Calculated properties

Within r2SCAN, orthorhombic Ga₅Rh₆Ta (Cmmm) is found to have a conventional cell volume of 336.0 Å³ and a number of formula units Z of 2. Within r2SCAN+rVV10, hexagonal ZnCu (P6̄m2) is found to have a unit cell volume (Z = 1) of 24.64 Å³. rutile VO₂ (P4₂/mnm) was studied in HSEsol, where its unit cell volume equals 57.04 Å³ and its number of atoms in the cell equals 6. Within HSE06, Ba2ScRuO6 (Fm-3m) (remark: not the ground state) is found to have a volume of the unit cell (Z = 4) of 535.0 Å³. Within MACE-MPA-0 (machine-learned potential), tetragonal Ti₂SrBaO₆ (P4/mmm) is found to have a conventional cell volume of 126.9 Å³, a number of atoms in the cell of 10 and a volume per atom of 12.69 Å³. monoclinic Bi₂AgNaS₄ (C2/m) was studied in r2SCAN, where its cell volume equals 368.0 Å³ and its number of formula units Z equals 2. Within HSEsol, monoclinic SnTl₂S₃ (C2/m) is found to have a unit cell volume (Z = 4) of 648.5 Å³ and a volume per atom of 27.02 Å³. Within r2SCANh, orthorhombic ZnPb₃Se₂Te₂ (Pmm2) is found to have a unit cell volume of 248.9 Å³ and a number of formula units Z of 1. Within r2SCAN+rVV10, tetragonal Ge₁₁Sb (P4̄m2) is found to have a unit cell volume (12 atoms) of 286.7 Å³. Within PBEsol, Ba2La2MnO6 (I4/mmm) is found to have a volume of the conventional unit cell of 361.4 Å³ and a number of atoms in the cell of 22. monoclinic CuSrBaAsO (Cm) was studied in HSE06, where its unit-cell volume (Z = 8) equals 919.6 Å³ and its volume per atom equals 22.99 Å³. Zr2TaRh9 (P-3m1) was studied in PET-OMat-S (machine-learned potential), where its volume of the conventional unit cell equals 182.3 Å³, its number of atoms in the cell equals 12 and its volume per atom equals 15.19 Å³. Within HSE06, orthorhombic HgAg₂GeSe₂S₂ (Pmn2₁) is found to have a volume of the conventional unit cell (16 atoms) of 399.5 Å³ and a volume per atom of 24.97 Å³. tetragonal SnHgCdGeAs₄ (I4̄) was studied in PBEsol, where its conventional cell volume equals 425.1 Å³, its number of formula units Z equals 2 and its volume per atom equals 26.57 Å³. Within MACE-MPA-0 (machine-learned potential), Lu3RhNi2 (P4/mmm) is found to have a unit-cell volume of 110.5 Å³ and a number of formula units Z of 1. MnBr2 (P-3m1) was studied in SCAN, where its unit cell volume (3 atoms) equals 82.44 Å³ and its volume per atom equals 27.48 Å³. CsKSn2O3 (R-3m) was studied in r2SCAN, where its conventional cell volume (hexagonal axes) equals 513.9 Å³, its number of formula units Z equals 3 and its volume per atom equals 24.47 Å³. trigonal NiAl₈MoTa₂ (P3m1) was studied in r2SCAN, where its unit cell volume equals 178.5 Å³ and its number of formula units Z equals 1. cubic CoV (Pm3̄m) was studied in r2SCAN, where its cell volume V equals 24.10 Å³, its number of formula units Z equals 1 and its volume per atom equals 12.05 Å³. orthorhombic BiCo₂Th₂ (Pmmn) was studied in r2SCAN+rVV10, where its cell volume V (10 atoms) equals 229.5 Å³. ferroelectric LiNbO3 (R3c) was studied in PBE0, where its conventional cell volume (hexagonal axes, Z = 6) equals 315.6 Å³ and its volume per atom equals 10.52 Å³. Within MACE-MPA-0 (machine-learned potential), TaCo2Ga (Fm-3m) is found to have a unit cell volume of 208.0 Å³ and a number of atoms in the cell of 16. Within MS1, monoclinic Sn₂BaRb₂Te₄ (C2/m) is found to have a unit cell volume of 744.2 Å³, a number of atoms in the cell of 18 and a volume per atom of 41.35 Å³. Within PBEsol, NdYTa2O8 (P2) is found to have a conventional cell volume (12 atoms) of 150.3 Å³ and a volume per atom of 12.53 Å³. rhombohedral Ga₃In₂NSb₄ (R3m) was studied in PBEsol, where its unit cell volume (hexagonal axes) equals 823.5 Å³, its number of atoms in the cell equals 30 and its volume per atom equals 27.45 Å³. Within B3PW91, stannite ZnCu₂GeSe₄ (I4̄2m) is found to have a conventional cell volume (16 atoms) of 355.7 Å³. tetragonal TlSr₂Na₂ (I4/mmm) was studied in r2SCAN, where its conventional cell volume (Z = 2) equals 394.5 Å³. monoclinic In₂Si₂O₇ (C2/m) was studied in PBEsol, where its cell volume V (Z = 2) equals 265.2 Å³ and its volume per atom equals 12.05 Å³. Within r2SCAN+rVV10, rhombohedral InAgSe₂ (R3̄m) is found to have a cell volume V (hexagonal axes, Z = 3) of 266.0 Å³ and a volume per atom of 22.17 Å³. trigonal Hf₆CO₂ (P3̄1m) was studied in r2SCAN+rVV10, where its cell volume equals 138.8 Å³ and its number of formula units Z equals 1. trigonal Ga₂In₂SSe₃ (P3m1) was studied in PBE+D3(BJ), where its unit cell volume equals 208.5 Å³, its number of atoms in the cell equals 8 and its volume per atom equals 26.06 Å³. Within PBE, orthorhombic LiGeTaO₅ (Pnma) is found to have a volume of the unit cell (32 atoms) of 403.0 Å³.